Computed values

formula; symmetry; method; remark; result
Rh4Zn2GaGe; P4/mmm; r2SCAN; -; "nearest neighbours (Rh–Ge) 2.58 Å; nearest neighbours (Rh–Zn) 2.58 Å; nearest neighbours (Rh–Ga) 2.60 Å"
KMnF6; P-1, no. 2; HSE06; -; calculated least direct gap 1.94 eV
BaCaPa2O7; I-4m2, no. 119; r2SCAN shifted to the HSE06 gap; -; "refractive index at 589 nm (across c) 1.92; refractive index at 589 nm (along c) 1.96"
amorphous GePSe (atomic ratio Ge:P:Se = 15:12:73); -; r2SCAN with HSE06's shift; a learned potential made the glass; refractive index at 1550 nm 2.592